amorphous Hf0.74Ta0.18Ge0.08O2.09
functional: r2SCAN+rVV10
remark: a learned potential made the glass
density: 8.669 g/cm³
Young's modulus: 131.597 GPa
mean coordination of the cations: 6.148
mean bond length: 2.066 Å
formation energy: -3.434 eV/atom

CoPtB2 in #38
functional: r²SCAN
remark: without LO-TO splitting
highest zone-center phonon: 666 cm-1

SnGeS2 in Pmc21
functional: r2SCAN+rVV10
volume: 23 Å³/atom

Ag2SO3 in #14
functional: r²SCAN
formation energy: -0.8 eV/atom
expt.: formation enthalpy = -116 kcal/mol

ullmannite-type BiIrTe
functional: HSE06 + SOC
undoped conductivity over relaxation time (600 K): 0.0035 ×10¹⁸ per Ω m s
undoped conductivity over relaxation time (900 K): 0.10 ×10¹⁸ per Ω m s

Mg5Zn3 in #65
functional: r²SCAN
colour CIELAB (L*): 94
colour CIELAB (a*): 0.00
colour CIELAB (b*): 0.00
colour CIELAB (C*): 0.00

LiAgSiF6 in #163
functional: G0W0 with spin-orbit coupling
computed band gap: 7.6 eV

Ba2Ag(PO4)2 in #12
functional: r²SCAN
remark: without LO-TO splitting
highest zone-center phonon: 1102 cm-1

LaScO3(001)–Ni(001) interface
functional: r2SCAN+rVV10
spacing: 1.52 Å

Y2AgF7 in R-3m, electrons
functional: r2SCAN + SOC
highest power factor over relaxation time (300 K): 4.4 ×10¹⁰ W/(m K² s)
highest power factor over relaxation time (600 K): 10 ×10¹⁰ W/(m K² s)
highest power factor over relaxation time (900 K): 16 ×10¹⁰ W/(m K² s)

YNi2RuB in P4/mmm
functional: r²SCAN
resistivity times mean free path along worst axis: 59.7 ×10⁻¹⁶ Ω m²

Pd7Ge in #225
functional: r²SCAN
electrons per atom (filled shells, Pd 4d): 9.3
band centre from the Fermi level (filled shells, Pd 4d): -2.65 eV
electrons per atom (filled shells, Ge 4s): 1.5
band centre from the Fermi level (filled shells, Ge 4s): -8.65 eV
electrons per atom (filled shells, Ge 4p): 2.5
band centre from the Fermi level (filled shells, Ge 4p): -4.34 eV

Cs2PoBr5Cl in I4mm
functional: r2SCAN+rVV10
remark: doubtful: it includes the strain energy of another functional's geometry
energy of mixing from Cs2PoBr6 and Cs2PoCl6 in the Fm-3m structure: 2.983 meV/atom

Co2Ga2Sn in P-3m1
functional: r²SCAN
reflectance (450 nm): 40 %
reflectance (550 nm): 42 %
reflectance (633 nm): 44 %
reflectance (650 nm): 44 %

TlIrTe2 in #164, cell parameters taken from KIrTe2
functional: HISS
lowest optical phonon at the zone centre (negative if imaginary): 31.96 cm⁻¹

La3CuSnSe7 in #173, electrons
functional: r2SCAN + SOC
Seebeck coefficient at 900 K (doping 1e+18 per cm³): -671 μV/K
Seebeck coefficient at 900 K (doping 1e+19 per cm³): -474 μV/K
Seebeck coefficient at 900 K (doping 1e+20 per cm³): -278 μV/K
Seebeck coefficient at 900 K (doping 1e+21 per cm³): -94 μV/K